First-principles data

Q: What does PET-OMAD-S (machine-learned potential) give for monoclinic Ta$_2$TiW$_2$C$_5$ (space group C2/m, monoclinic)?
A: The conventional cell volume is 209.3 Å³, the number of formula units Z is 2 and the volume per atom is 10.46 Å³.

Task: estimate the rigid-ion Morse (force field) result for cubic MgO (space group F$\bar{4}$3m, cubic).
Answer: volume of the conventional unit cell 97.00 Å³ and number of atoms in the cell 8

Q: What does hybrid DFT (HSE06) give for monoclinic KCaSbBr$_2$Cl$_4$ (space group C2, monoclinic)?
A: The volume of the unit cell is 620.9 Å³ and the number of formula units Z is 2.

Q: What does DFT (r2SCAN) give for rhombohedral PdNi$_2$Ge$_4$ (space group R$\bar{3}$m, rhombohedral)?
A: The unit-cell volume (hexagonal axes) is 318.9 Å³, the number of formula units Z is 3 and the volume per atom is 15.19 Å³.

Task: estimate the EAM (force field) result for orthorhombic Ta$_6$AgAu$_3$ (space group Amm2, orthorhombic) (remark: doubtful: it relaxed to a cell whose proportions differ from the given one's by over 8%).
Answer: cell volume 364.5 Å³ and number of formula units Z 2

Q: What does Stillinger-Weber (force field) give for monoclinic Cd$_4$S$_2$SeTe (space group Cm, monoclinic)?
A: The cell volume is 442.6 Å³ and the number of atoms in the cell is 16.

Task: estimate the LAK result for trigonal HfZrN$_2$ (space group P$\bar{3}$m1, trigonal).
Answer: unit cell volume 96.72 Å³ and number of formula units Z 2

Task: estimate the DFT (r2SCAN) result for orthorhombic BaTiSb$_2$ (space group Cmcm, orthorhombic).
Answer: volume of the unit cell (16 atoms) 510.8 Å³

Q: What does r²SCAN+rVV10 give for Be4P2S (space group I-4m2)?
A: The volume of the unit cell (14 atoms) is 187.9 Å³.

Q: What does DFT (PBEsol) give for Sr2RuNbO6 (space group I4/m)?
A: The unit cell volume (20 atoms) is 247.5 Å³.

Task: estimate the DFT (PBEsol) result for trigonal Ta$_3$NbIr$_2$Al$_6$ (space group P3m1, trigonal).
Answer: cell volume V (12 atoms) 182.0 Å³

Q: What does PBEsol+D3 give for tetragonal Ga$_2$AlBSb$_4$ (space group I$\bar{4}$2m, tetragonal)?
A: The cell volume V (Z = 2) is 410.5 Å³.